DFT results

With Boltzmann equation in the hybrid HSE06, we obtain for Lu<sub>2</sub>C<sub>3</sub>N<sub>6</sub> [R-3c] (temperature: 300) a direction-averaged lattice thermal conductivity κ<sub>lat</sub> at 300 K from the HSE06 phonon BTE of 3.93 W m-1 K-1, a κ<sub>L</sub> along the lowest-κ direction at 300 K (HSE06, BTE) of 3.20 W m-1 K-1, a lattice thermal conductivity anisotropy ratio κ<sub>max</sub>/κ<sub>min</sub> at 300 K (BTE, HSE06) of 1.69, a mean frequency-normalised phonon linewidth at 300 K from HSE06 Boltzmann transport of 2.47 % and a wave-like tunneling fraction of κ<sub>L</sub> at 300 K from the Boltzmann transport equation with HSE06 of 8.03 %.